{"formula": "YCoFeO5", "sg": "P21/c", "xc": "r²SCAN+U", "nearest-neighbour Co–O distance [Å]": 1.84, "nearest-neighbour Fe–O distance [Å]": 1.87, "nearest-neighbour Y–O distance [Å]": 2.30}
{"formula": "Pb6SiO8(10-10) slab", "sg": "P31c", "xc": "r2SCAN meta-GGA", "valence band maximum below the vacuum level [eV]": 5.26}
{"formula": "NbPtSi", "sg": "Pnma", "xc": "HSE06 hybrid DFT", "formation enthalpy [eV per atom]": -0.96}
{"formula": "CsK3Cd2H8", "sg": "P-3m1", "xc": "r²SCAN shifted to the HSE06 gap", "ordinary refractive index at 589 nm": 1.72, "refractive index at 589 nm for light polarized along c": 1.76}
{"formula": "MgCrP2O7", "sg": "P-1", "xc": "r²SCAN+U", "volume [Å3/atom]": 11.8}
{"formula": "YCuIn", "sg": "P-62m", "xc": "r2SCAN meta-GGA", "L* (CIELAB colour)": 77, "color coordinate a*": -1, "CIELAB yellow-blue coordinate b*": 5, "CIELAB chroma C*": 5}
{"formula": "Ag2TeS", "sg": "Cmc21", "case": "holes", "xc": "HSE06+SOC", "peak thermoelectric power factor per relaxation time at room temperature [×10¹⁰ W/(m K² s)]": 2.1, "peak thermoelectric power factor per relaxation time at 600 K [×10¹⁰ W/(m K² s)]": 5.4, "peak thermoelectric power factor per relaxation time at 900 K [×10¹⁰ W/(m K² s)]": 9.9}
{"formula": "Rb3InNp2S6", "sg": "C2/m", "xc": "r²SCAN+rVV10", "volume [Å3/atom]": 27.7}
{"formula": "C8H12BGaIN4S2", "sg": "C2/m", "xc": "r²SCAN+rVV10", "mh* (16° from c) [m0]": 4.7, "hole effective mass at 16° from the a* axis [m0]": 9.2, "mh* along b [m0]": 11}
{"formula": "C17H10F5FeNO", "sg": "P21", "xc": "r²SCAN+rVV10", "n-type DOS effective mass [m0]": 9.1, "CB effective density of states at room temperature [cm^-3]": 6.9e+20, "energy offset of the second conduction band from the first [eV]": 0.00, "hole density-of-states effective mass [m0]": 32, "hole effective density of states (Nv) at room temperature [cm^-3]": 4.6e+21, "energy separation between the two highest valence bands [eV]": 0.00}
{"formula": "Ir", "sg": "P63/mmc", "xc": "PBEsol+SOC", "rms Fermi velocity √⟨v_F²⟩ [×10⁶ m/s]": 0.58, "logarithmic average phonon frequency ω_log [meV]": 17, "λ-weighted rms phonon frequency √⟨ω²⟩ [meV]": 18, "λ⟨ω²⟩ [meV²]": 150, "median phonon energy weighted by α²F(ω)/ω [meV]": 18, "energy of the highest-frequency phonon mode [meV]": 25}
{"formula": "TiAs2O6Cl2", "sg": "P-3", "xc": "G0W0+BSE", "electron–hole binding energy of the lowest direct excitonic state [eV]": 1.377, "excitation energy of the lowest-lying bright excitonic state [eV]": 5.451, "n(589 nm) with excitonic effects": 1.762}
{"formula": "LiMnGaF6", "sg": "P-31c", "xc": "r²SCAN+U", "volume [Å3/atom]": 11.1}
{"formula": "Rb4RuH6", "sg": "R-3c", "xc": "r2SCAN meta-GGA", "electron effective mass m* [m0]": 0.56}
{"formula": "Mg6GaSn2", "sg": "P-62m", "xc": "OFR2", "volume [Å3/atom]": 21.9}
{"formula": "Sr2PbO4-type Cd2SnO4", "xc": "HSE06 hybrid DFT", "calculated largest energy gap near the Fermi level [eV]": 2.087, "calculated gap between the highest occupied and lowest unoccupied levels [eV]": 2.087}
{"formula": "LaNi4Zn8", "sg": "I4/mmm", "xc": "r2SCAN meta-GGA", "rigidity modulus [GPa]": 36, "Young's modulus [GPa]": 97}
{"formula": "Ca2Ni3CuSi4", "sg": "P-4m2", "xc": "r2SCAN meta-GGA", "unscreened Drude plasma frequency ħω_p [eV]": 5.14, "lowest principal unscreened plasma frequency [eV]": 3.73, "lowest plasmon energy [eV]": 16.40, "quasi-static Q_LSPR (−ε1/ε2) at 633 nm": 0.55, "αs (opaque sample) [%]": 34, "fraction of daylight transmitted by a 10-nm-thick film [%]": 41}
{"formula": "TlPO3", "sg": "P21/c", "xc": "r2SCAN meta-GGA", "6s-projected electron count per Tl site in the occupied bands": 1.9, "centre of gravity of the occupied Tl 6s states with respect to the top of the valence band [eV]": -2.12, "6p-projected electron count per Tl site in the occupied bands": 0.5, "centre of gravity of the occupied Tl 6p states with respect to the top of the valence band [eV]": -3.13, "3p-projected electron count per P site in the occupied bands": 1.2, "centre of gravity of the occupied P 3p states with respect to the top of the valence band [eV]": -5.87}
{"formula": "ScPtP", "sg": "P-6m2", "xc": "r2SCAN meta-GGA", "electric field gradient Vzz at Sc [×10²¹ V/m²]": 0.57, "EFG asymmetry (Sc)": 0.00, "Sc NQCC (absolute value) [MHz]": 3.04, "Sc NQR frequency ν_NQR (highest line) [MHz]": 0.652, "electric field gradient Vzz at P [×10²¹ V/m²]": -3.01, "EFG asymmetry (P)": 0.00}
{"formula": "LaVO2(IO3)4·H2O", "sg": "P21", "xc": "r²SCAN shifted to the HSE06 gap", "long-wavelength index of refraction": 1.99, "electronic dielectric constant": 3.97, "n(589 nm)": 2.05, "birefringence Δn at long wavelengths": 0.078, "589 nm birefringence": 0.090, "Abbe's number": 27}
{"formula": "Mg2Zn3Ga3", "sg": "Pmmm", "xc": "r2SCAN meta-GGA", "ε2 at 0.5 eV excluding the intraband (Drude) term": 83, "ε2 at 0.75 eV excluding the intraband (Drude) term": 52, "ε2 at 1 eV excluding the intraband (Drude) term": 36, "ε2 at 1.25 eV excluding the intraband (Drude) term": 38, "ε2 at 1.5 eV excluding the intraband (Drude) term": 43, "ε2 at 2 eV excluding the intraband (Drude) term": 26}
{"formula": "Ir2GaAl3", "sg": "Pmc21", "xc": "r2SCAN meta-GGA", "wavelength of the dip in reflectivity [nm]": 470, "minimum reflectance of the dip [%]": 41}
{"formula": "In2Te5(II)", "xc": "r²SCAN+rVV10", "formation enthalpy [eV per atom]": -0.30, "observed": "In2Te5 (phase not stated): formation enthalpy = -175.3 kJ/mol (298.15 K)"}